Simulation summary

r²SCAN predicts that Hf4GaGe (space group I422) has a B0 of 134 GPa.
r²SCAN gives TlAsO2 (space group Pbcm) a B0 of 19 GPa.
r²SCAN predicts that Sr5InAl5 (space group P-6m2) has a B0 of 36 GPa.
r2SCAN+rVV10 predicts that CdZn2BeS4 (space group I-42m) has a B0 of 80 GPa.
In experiments on CuInSe2 (chalcopyrite, I-42d), the bulk modulus is 62 GPa. GGA-PBEsol gives CuInSe2 (space group P-4m2) a B0 of 64 GPa.
r2SCAN+rVV10 predicts that SrCaAs2 (space group P-62m) has a B0 of 48 GPa.
r2SCAN+rVV10 gives Zn2MnTe3 (space group Cc) a B0 of 49 GPa.
GGA-PBEsol predicts that K2CdThTe2S2 (space group P2/m) has a B0 of 30 GPa.
r²SCAN predicts that ZnInON (space group Pmc21) has a B0 of 136 GPa.
r2SCAN+D3(BJ) predicts that P2Te3 (space group C2/m) has a B0 of 36 GPa.
r²SCAN gives ZrCu4Ag (space group F-43m) a B0 of 152 GPa.
r²SCAN gives TcCoGa (space group I4mm) a B0 of 222 GPa.
r²SCAN predicts that Sc3TiC2Se2 (space group P3m1) has a B0 of 134 GPa.
LDA gives Rb3ClBr2 (space group P-3m1) (at the lattice parameters of Cs3ClBr2) a B0 of 10 GPa.
r2SCAN+U gives ZnFe2F6 (space group P42/mnm) a B0 of 113 GPa.
r²SCAN predicts that La3Fe2Si4 (space group C2/m) has a B0 of 77 GPa.